Within r2SCAN meta-GGA, La2NiIrGe4 (No. 38) is found to have an ε2^inter(0.5 eV) of 50, an ε2^inter(0.75 eV) of 34, an ε2^inter(1 eV) of 27, an ε2^inter(1.25 eV) of 19, an ε2^inter(1.5 eV) of 17 and an ε2^inter(2 eV) of 14.
Within r2SCAN meta-GGA, Mg3Pd2AuIn3 (No. 189) is found to have an ε2^inter(0.5 eV) of 60, an ε2^inter(0.75 eV) of 70, an ε2^inter(1 eV) of 42, an ε2^inter(1.25 eV) of 49, an ε2^inter(1.5 eV) of 32 and an ε2^inter(2 eV) of 20.
RhAuSb4 (P21/c) was studied in r2SCAN meta-GGA, where its ε2^inter(0.5 eV) equals 28, its ε2^inter(0.75 eV) equals 26, its ε2^inter(1 eV) equals 24, its ε2^inter(1.25 eV) equals 35, its ε2^inter(1.5 eV) equals 38 and its ε2^inter(2 eV) equals 38.
Within r2SCAN meta-GGA, Mg2CuAg (P4/mmm) is found to have an ε2^inter(3 eV) of 3.8 and an ε2^inter(5 eV) of 2.6.
Within r2SCAN meta-GGA, CaRhAl4 (No. 51) is found to have an ε2^inter(0.5 eV) of 27, an ε2^inter(0.75 eV) of 14, an ε2^inter(1 eV) of 9.4, an ε2^inter(1.25 eV) of 8.5, an ε2^inter(1.5 eV) of 15 and an ε2^inter(2 eV) of 33.
Within r2SCAN meta-GGA, Ca2ScPt4Al3 (P-4m2) is found to have an ε2^inter(0.5 eV) of 84, an ε2^inter(0.75 eV) of 56, an ε2^inter(1 eV) of 37, an ε2^inter(1.25 eV) of 28, an ε2^inter(1.5 eV) of 24 and an ε2^inter(2 eV) of 11.
Within r2SCAN meta-GGA, Nb6NiC4 (No. 63) is found to have an ε2^inter(0.5 eV) of 85, an ε2^inter(0.75 eV) of 58, an ε2^inter(1 eV) of 42, an ε2^inter(1.25 eV) of 34, an ε2^inter(1.5 eV) of 26 and an ε2^inter(2 eV) of 21.
La2CuAu2 (No. 12) was studied in r2SCAN meta-GGA, where its ε2^inter(0.5 eV) equals 82, its ε2^inter(0.75 eV) equals 53, its ε2^inter(1 eV) equals 44, its ε2^inter(1.25 eV) equals 33, its ε2^inter(1.5 eV) equals 21 and its ε2^inter(2 eV) equals 11.
ZrCo4Sn (No. 216) was studied in r2SCAN meta-GGA, where its ε2^inter(3 eV) equals 17 and its ε2^inter(5 eV) equals 9.2.
Within r2SCAN meta-GGA, CaRhAs2 (No. 63) is found to have an ε2^inter(3 eV) of 7.8 and an ε2^inter(5 eV) of 7.6.
La2Ni4GeSi3 (No. 115) was studied in r2SCAN meta-GGA, where its ε2^inter(3 eV) equals 11 and its ε2^inter(5 eV) equals 10.
Within r2SCAN meta-GGA, Sr2Au3Zn4Sn (No. 115) is found to have an ε2^inter(0.5 eV) of 68, an ε2^inter(0.75 eV) of 36, an ε2^inter(1 eV) of 28, an ε2^inter(1.25 eV) of 27, an ε2^inter(1.5 eV) of 28 and an ε2^inter(2 eV) of 21.
ScIrGa4Al (No. 123) was studied in r2SCAN meta-GGA, where its ε2^inter(0.5 eV) equals 42, its ε2^inter(0.75 eV) equals 36, its ε2^inter(1 eV) equals 33, its ε2^inter(1.25 eV) equals 28, its ε2^inter(1.5 eV) equals 25 and its ε2^inter(2 eV) equals 20.
Within r2SCAN meta-GGA, SrMgAuGe2 (No. 119) is found to have an ε2^inter(0.5 eV) of 9.3, an ε2^inter(0.75 eV) of 10, an ε2^inter(1 eV) of 11, an ε2^inter(1.25 eV) of 13, an ε2^inter(1.5 eV) of 16 and an ε2^inter(2 eV) of 14.
FeCo3Al2 (No. 123) was studied in r2SCAN meta-GGA, where its ε2^inter(0.5 eV) equals 29, its ε2^inter(0.75 eV) equals 24, its ε2^inter(1 eV) equals 18, its ε2^inter(1.25 eV) equals 22, its ε2^inter(1.5 eV) equals 20 and its ε2^inter(2 eV) equals 22.